DFT results

Q: What does optB86b-vdW give for Cs2Se3 (Cmc2_1)?
A: The total spin moment per formula unit is 0.00 μB.

Q: What does r²SCAN+U give for AgCoCl4 (P2/m)?
A: The net magnetic moment is 0.00 μB per formula unit.

Q: What does DFT-r2SCAN give for Cs2TeO4 (Pnma)?
A: The total spin moment is 0.00 μB/formula unit.

Q: What does r²SCAN+rVV10 give for SrAl2Te4 (I422)?
A: The net magnetic moment is 0.00 μB per formula unit.

Q: What does r²SCAN+rVV10 give for MnPdBi (F-43m)?
A: The total magnetic moment per formula unit is 4.3 μB.

Q: What does DFT-r2SCAN give for Pd7Ga3 (C2/m)?
A: The total spin moment is 0.00 μB per formula unit.

Task: estimate the optPBE-vdW result for IrNi6Ag5 (Immm) (remark: another spin order may be lower).
Answer: total magnetic moment per formula unit 1.89 μB

Task: estimate the DFT-r2SCAN result for VMn2Zn (Fm-3m).
Answer: total spin moment 4.4 μB/formula unit